Computed values

When a (101) slab of Hf2Si (dihafnium silicide) (I4/mcm, #140) (terminated by Hf over Si) is calculated with r2SCAN, the displacement of surface hafnium atoms away from the middle of the slab is -0.14 Å.
When the (010) surface of C2H6K3O8P (P-1) (ending in O over K) is calculated with r²SCAN+rVV10, the displacement of surface oxygen atoms away from the middle of the slab is -0.11 Å.
When a (110) slab of V6GaSi (vanadium gallium silicide) (Pm-3, #200) (terminated by a half layer of V over 2 V and GaSi) is calculated with r2SCAN, the displacement of surface vanadium atoms away from the middle of the slab is -0.24 Å.
When a (010) slab of La3Ag2In4 intermetallic (C2/m, #12) (terminated by La3Ag2In4 over La3Ag2In4) is calculated with r2SCAN, the displacement of surface indium atoms away from the middle of the slab is 0.13 Å, the displacement of surface lanthanum atoms away from the middle of the slab is -0.09 Å and the displacement of surface silver atoms away from the middle of the slab is -0.14 Å.
We ran r2SCAN on the (100) surface of Co3ZnGa2 (P4/mmm) (ending in half a plane of ZnGa2 over 3 Co) and found that its displacement of surface zinc atoms away from the middle of the slab is -0.08 Å and its displacement of surface gallium atoms away from the middle of the slab is -0.14 Å.
We ran r2SCAN on a (001) slab of SmRu2B2 (samarium ruthenium boride) (Fddd, #70) (terminated by Ru over SmB2) and found that its displacement of surface ruthenium atoms away from the middle of the slab is -0.22 Å.
When a (010) slab of LiHSO4 (lithium bisulfate) (P2_1/c, #14) (terminated by Li (out of LiO) over O (out of LiO) and O) is calculated with r²SCAN+rVV10, the displacement of surface lithium atoms away from the middle of the slab is -0.99 Å.
When a (21-30) slab of B4 magnesium selenide (terminated by MgSe over MgSe) is calculated with r²SCAN+rVV10, the displacement of surface magnesium atoms away from the middle of the slab is -0.49 Å and the displacement of surface selenium atoms away from the middle of the slab is 0.14 Å.